Crystal, Space group, Case, Functional, Result
indium monoselenide, Pnnm, temperature: 600 K, r2SCAN+rVV10, ω at 50% κph accumulation 32 cm-1; ω at 90% κph accumulation 77 cm-1
α-LiSiON, -, temperature: 300 K, r2SCAN meta-GGA, ω at 50% κph accumulation 118 cm-1; ω at 90% κph accumulation 327 cm-1
Cu4TiSe4, I-42m, temperature: 300 K, r2SCAN meta-GGA, ω at 50% κph accumulation 28 cm-1; ω at 90% κph accumulation 56 cm-1
KSi2N3, Cmc21, temperature: 600 K, r2SCAN meta-GGA, ω at 50% κph accumulation 119 cm-1; ω at 90% κph accumulation 429 cm-1
NiS6F2, C2/m, temperature: 300 K, r2SCAN+rVV10, ω at 50% κph accumulation 67 cm-1; ω at 90% κph accumulation 160 cm-1
Sr6Co(CN2)2N3, P21212, temperature: 300 K, r2SCAN meta-GGA, ω at 50% κph accumulation 50 cm-1; ω at 90% κph accumulation 161 cm-1
SrY2Se4, Cmcm, temperature: 600 K, r2SCAN+rVV10, ω at 50% κph accumulation 54 cm-1; ω at 90% κph accumulation 165 cm-1
Sr2Ca(BO3)2, C2/m, temperature: 600 K, r2SCAN meta-GGA, ω at 50% κph accumulation 67 cm-1; ω at 90% κph accumulation 311 cm-1
Ca2P2Se6, P21/c, temperature: 300 K, r2SCAN meta-GGA, ω at 50% κph accumulation 31 cm-1; ω at 90% κph accumulation 97 cm-1
nickel chromite, Ima2, temperature: 600 K, r2SCAN+U, ω at 50% κph accumulation 97 cm-1; ω at 90% κph accumulation 290 cm-1
Na4IrO4, I4/m, temperature: 300 K, r2SCAN meta-GGA, ω at 50% κph accumulation 62 cm-1; ω at 90% κph accumulation 183 cm-1
Ba2WO3F4, Cc, at 300 K, r2SCAN meta-GGA, ω at 50% κph accumulation 41 cm-1; ω at 90% κph accumulation 402 cm-1
perovskite LuGaO3, -, temperature: 600 K, r2SCAN meta-GGA, ω at 50% κph accumulation 64 cm-1; ω at 90% κph accumulation 284 cm-1
FeAl2O4, I41/amd, at 600 K, r2SCAN+U, ω at 50% κph accumulation 97 cm-1; ω at 90% κph accumulation 353 cm-1
MgVO(AsO4), P212121, at 300 K, r2SCAN meta-GGA, ω at 50% κph accumulation 64 cm-1; ω at 90% κph accumulation 297 cm-1
ZrSnSe4, Imm2, temperature: 300 K, r2SCAN+rVV10, ω at 50% κph accumulation 36 cm-1; ω at 90% κph accumulation 81 cm-1
KNiGa2(PO4)3·2H2O, C2/c, temperature: 300 K, r2SCAN+U, ω at 90% κph accumulation 231 cm-1
CuZnP2O7, P-1, temperature: 600 K, r2SCAN meta-GGA, ω at 50% κph accumulation 60 cm-1; ω at 90% κph accumulation 242 cm-1
SrNb4O6, P4/mmm, temperature: 300 K, r2SCAN meta-GGA, ω at 50% κph accumulation 201 cm-1; ω at 90% κph accumulation 562 cm-1
Cu2Sc2Ge4O13, P21/m, temperature: 600 K, r2SCAN meta-GGA, ω at 50% κph accumulation 50 cm-1; ω at 90% κph accumulation 249 cm-1
LiHo3Ge2O8F2, C2/c, temperature: 600 K, r2SCAN meta-GGA, ω at 50% κph accumulation 48 cm-1; ω at 90% κph accumulation 183 cm-1
germanium disulfide, P42/nmc, temperature: 600 K, r2SCAN+rVV10, ω at 50% κph accumulation 78 cm-1; ω at 90% κph accumulation 148 cm-1
orthorhombic ruthenium diboride, -, temperature: 300 K, r2SCAN meta-GGA, ω at 50% κph accumulation 132 cm-1; ω at 90% κph accumulation 216 cm-1
BaV2O2F8, P-1, at 300 K, r2SCAN+rVV10, ω at 50% κph accumulation 50 cm-1; ω at 90% κph accumulation 291 cm-1
ZnGa2Se2S2, C2, temperature: 600 K, r2SCAN meta-GGA, ω at 50% κph accumulation 44 cm-1; ω at 90% κph accumulation 78 cm-1
ordered Ba1.5Sr0.5Sn, Ibam, temperature: 300 K, r2SCAN meta-GGA, ω at 50% κph accumulation 29 cm-1; ω at 90% κph accumulation 104 cm-1
AgV2O6, P-1, at 300 K, r2SCAN meta-GGA, ω at 50% κph accumulation 83 cm-1; ω at 90% κph accumulation 345 cm-1
strontium pyroborate, P21/c, temperature: 300 K, r2SCAN meta-GGA, ω at 50% κph accumulation 45 cm-1; ω at 90% κph accumulation 114 cm-1
Ag2MgP2S6, C2/c, temperature: 300 K, r2SCAN+rVV10, ω at 50% κph accumulation 35 cm-1; ω at 90% κph accumulation 138 cm-1
mückeite (BiCuNiS3), -, temperature: 600 K, r2SCAN meta-GGA, ω at 50% κph accumulation 25 cm-1; ω at 90% κph accumulation 71 cm-1
Sc2VTe4, Cm, temperature: 300 K, r2SCAN+rVV10, ω at 50% κph accumulation 44 cm-1; ω at 90% κph accumulation 82 cm-1
Bi2TeO6, P21/c, temperature: 600 K, r2SCAN meta-GGA, ω at 50% κph accumulation 36 cm-1; ω at 90% κph accumulation 194 cm-1